Calculated properties

DFT-r2SCAN gives AsAuBaSr (No. 216) a unit-cell volume of 476.1 Å³ and a number of formula units Z of 4.

rSCAN gives CHfNZr (No. 156) a volume of the conventional unit cell (Z = 1) of 50.44 Å³.

r2SCAN0 predicts that CaBeF4 (calcium fluoroberyllate) (No. 63) has a unit cell volume of 282.5 Å³ and a number of atoms in the cell of 24.

DFT (LDA) predicts that AuCaP (No. 216) has a cell volume (12 atoms) of 248.3 Å³.

PET-OMat-S (machine-learned potential) gives Mo3N6TiV2 (No. 156) a cell volume V of 114.9 Å³ and a number of formula units Z of 1.

DFT-r2SCAN predicts that K2MnCl6 (potassium hexachloromanganate(IV)) (No. 225) has a cell volume V (36 atoms) of 911.1 Å³.

DFT-PBEsol gives Ta3Mo3Ga2C4 (P3m1) a cell volume V (12 atoms) of 150.3 Å³ and a volume per atom of 12.53 Å³.

DFT-PBEsol gives AgPtScZn (No. 216) a cell volume V (Z = 4) of 258.8 Å³ and a volume per atom of 16.17 Å³.

DFT (LDA) gives IrNiSi4 (No. 12) a cell volume V (Z = 4) of 334.6 Å³ and a volume per atom of 13.94 Å³.

DFT-PBEsol predicts that Ga3AlN4 (R3m) has a conventional cell volume (hexagonal axes, 24 atoms) of 267.4 Å³ and a volume per atom of 11.14 Å³.

BEEF-vdW predicts that Ba2PdRhSn4 (No. 38) has a unit-cell volume (Z = 2) of 450.2 Å³ and a volume per atom of 28.14 Å³.

DFT-PBEsol gives CsAsF4 (cesium tetrafluoroarsenate(III)) (No. 5) a unit-cell volume (12 atoms) of 253.5 Å³.